| Crystal | Space group | Theory | Cell volume V (Z = 1) [Å³] | Volume per atom [Å³] |
|---|---|---|---|---|
| BaRh6Sb4 | P-6m2 | DFT (r2SCAN) | 207.4 | 18.85 |